According to r2SCAN+U shifted to the HSE06 gap, Mn6OF11 [Cm] has a refractive index at 589 nm (at 45° from a) of 1.49, a refractive index at 589 nm (along b) of 1.57 and a refractive index at 589 nm (at 25° from c) of 2.02. According to HSE06, a random alloy of SiS0.222Se1.778 [Ibam] has a theoretical band gap of 2.73 eV. At the r2SCAN+U level, Cu1 Mn1 O6 Sr3 [No. 15] shows a quadrupole coupling size (Mn) of 27.0 MHz and a highest NQR line (Mn) of 7.76 MHz. According to r²SCAN, Mo6 Ta2 W1 [No. 12] has an electrons per atom (filled shells, Ta 5d) of 3.9, a band centre from the Fermi level (filled shells, Ta 5d) of -2.53 eV, an electrons per atom (filled shells, W 5d) of 4.9, a band centre from the Fermi level (filled shells, W 5d) of -2.72 eV, an electrons per atom (filled shells, Mo 4d) of 5.2 and a band centre from the Fermi level (filled shells, Mo 4d) of -2.68 eV. According to r2SCAN+rVV10 with HSE06 band edges, body-centered cubic Nb(110) on trigonal Si3N4(10-10) (remark: this method failed a lab check: a barrier's change between two metals on one substrate) has an electron barrier of 3.66 eV and a hole barrier of 2.48 eV. According to HSE06+SOC, holes in CdZnO2 [Pmn21] has a Seebeck coefficient at 600 K (doping 1e+18 per cm³) of 756 μV/K, a Seebeck coefficient at 600 K (doping 1e+19 per cm³) of 557 μV/K, a Seebeck coefficient at 600 K (doping 1e+20 per cm³) of 361 μV/K and a Seebeck coefficient at 600 K (doping 1e+21 per cm³) of 174 μV/K. According to r2SCAN+rVV10, FeB-type YPt [No. 62] has a volume of 21.8 Å³/atom. At the r2SCAN+rVV10 with HSE06 band edges level, N(S) in F1 S2 Sb1 Sr1 [No. 2] (Wyck. 2i, x/a = 0.16, y/b = 0.38, z/c = 0.38) shows an emission width at 300 K (hole capture at charge -1) of 0.38 eV. At the HSE06 level, Cs4RbLiO2Se [P4/mmm] shows a density of 3.849 g/cm³, a mean distance to the nearest neighbour of 2.646 Å, a lattice constant a of 5.822 Å, a lattice constant c of 9.355 Å and a mean distance from the Li site to its 2 nearest neighbours of 1.770 Å. According to r²SCAN, Co1 Ni4 V3 [No. 139] (remark: metallic, and in good metals electrons carry most of the heat) has a bulk over shear modulus of 2.19, a longitudinal sound speed of 6.57 km/s, a transverse sound speed of 3.50 km/s, a mean sound speed of 3.91 km/s, a Debye temperature of 519 K and a minimum lattice thermal conductivity of 1.5 W/(m K). At the r²SCAN level, Ca1 Nb2 O11 P2 [No. 15] shows a highest polar longitudinal frequency of 1196 cm-1. At the r²SCAN level, PtSn2S3Se3 [P3m1] shows a hole mass (harmonic mean over directions) of 1.231 m_e. According to GW (G0W0@HSE06), B2 S6 Si1 Sr1 [No. 1] has a theoretical smallest direct gap of 4.474 eV. At the anisotropic Eliashberg theory in r2SCAN level, Tb2Ni2In [Cmmm] shows a superconducting temperature by anisotropic Eliashberg theory in r2SCAN, with any correction for spin-orbit coupling of 0.0 K. According to HSE06, In1 K3 P2 [No. 72] has a magnetic moment of 0.00 μB/atom. According to r2SCAN+rVV10, C3H6IN3S2 [No. 15] has a formation energy of -0.14 eV/atom. At the r2SCAN+SOC level, YTe2 [P4/nmm] (remark: The undoped crystal's own electrons and holes change the coefficient by 10 μV/K or more up to 10²⁰ per cm³ at 300 K, up to 10²¹ at 600 K and up to 10²¹ at 900 K, and the second set's often at heavier doping and lower temperature too. Those values hang on the overlap, and on giving electrons and holes the same relaxation time. r2SCAN can close a real gap) shows a undoped conductivity over relaxation time (a, 300 K) of 690 ×10¹⁸ per Ω m s, a undoped conductivity over relaxation time (a, 600 K) of 680 ×10¹⁸ per Ω m s and a undoped conductivity over relaxation time (a, 900 K) of 680 ×10¹⁸ per Ω m s. According to Boltzmann equation in r2SCAN+U, Li1 Mo1 O2 [No. 166] (temperature: 300) has a mean width of the phonons, as a share of their frequency, at 300 K by the Boltzmann equation in r2SCAN+U of 3.65 % and a share of the lattice thermal conductivity that is tunnelling between modes at 300 K by the Boltzmann equation in r2SCAN+U of 4.45 %. At the r2SCAN+SOC level, electron transport in rock salt dysprosium arsenide (remark: The undoped crystal's own electrons and holes change the coefficient by 10 μV/K or more up to 10²⁰ per cm³ at 300 K, up to 10²¹ at 600 K and up to 10²¹ at 900 K, and the second set's often at heavier doping and lower temperature too. Those values hang on the overlap, and on giving electrons and holes the same relaxation time. r2SCAN can close a real gap. In the DFT code and without spin-orbit coupling, HSE06 gives these bands no gap) shows a highest power factor over relaxation time (300 K) of 1.8 ×10¹⁰ W/(m K² s), a highest power factor over relaxation time (600 K) of 7.2 ×10¹⁰ W/(m K² s) and a highest power factor over relaxation time (900 K) of 16 ×10¹⁰ W/(m K² s). According to rVV10, InGa5Se5S [Cm] has a formation energy of -0.57 eV/atom. According to r²SCAN, Al1 C1 Hf3 N1 [No. 164] has a colour CIELAB (L*) of 79, a colour CIELAB (a*) of -2, a colour CIELAB (b*) of 9 and a colour CIELAB (C*) of 9. At the r2SCAN+rVV10 level, CmOBr [No. 129] shows a mean Bader charge (Cm) of 2.05 e, a mean Bader charge (O) of -1.32 e and a mean Bader charge (Br) of -0.73 e. At the r²SCAN level, In2 La1 Mg3 [No. 12] shows an interband ε2 (3 eV) of 12 and an interband ε2 (5 eV) of 4.0. At the GFN1-xTB (tight binding) level, C1 Ge4 Si3 [No. 6] ((100)-plane biaxial strain: -3.6%) (remark: doubtful: it relaxed to a cell whose proportions differ from the given one's by over 8%) shows a density of states within about 0.2 eV of the Fermi level of 0.486 states/eV per atom, an energy relative to the unstrained cell of 17.10 meV/atom and a mean in-plane stress, positive in tension of -3.834 GPa. According to PBEsol+DMFT, Mn5Co3B8 [Cm] has a largest lasting moment of a d shell in the paramagnet of 1.569 μB and a largest instantaneous moment of a d shell of 2.338 μB. According to r²SCAN, B2 Mn1 Mo1 [No. 38] has an electrons per atom (filled shells, Mo 4d) of 5.2, a band centre from the Fermi level (filled shells, Mo 4d) of -3.55 eV, an electrons per atom (filled shells, Mn 3d) of 5.7, a band centre from the Fermi level (filled shells, Mn 3d) of -2.80 eV, an electrons per atom (filled shells, B 2p) of 2.6 and a band centre from the Fermi level (filled shells, B 2p) of -5.10 eV. At the r2SCAN+rVV10 level, Ba2 Br8 Pu1 Rb1 [No. 47] shows an effective density of valence states at 300 K of 4.1e+20 per cm³, a distance to the next valence band of its spin of 0.20 eV and a distance to the valence top of the other spin of 0.66 eV. At the r2SCAN+rVV10 level, C5H9NO6S [No. 2] shows a hole mass (at 8° from a) of 4.4 m_e, a hole mass (at 18° from [101]) of 19 m_e and a hole mass (at 14° from the normal to the ac plane) of 36 m_e. At the r²SCAN level, F9 Hg1 K3 Zn2 [No. 164] shows a mean Bader basin volume (K) of 19.2 Å³, a mean Bader basin volume (Hg) of 17.2 Å³, a mean Bader basin volume (Zn) of 8.3 Å³ and a mean Bader basin volume (F) of 14.5 Å³. At the PBEsol+SOC level, Ca6Sn2ON [Fm-3m] shows a resistivity at 300 K of 43.0 μΩ cm. At the r2SCAN+rVV10 level, As5 Au1 Sr8 [No. 82] shows an electron effective mass of 2.60 m_e. At the r²SCAN level, La1 Mg8 [No. 139] shows a states at the Fermi level of 0.30 per eV per atom.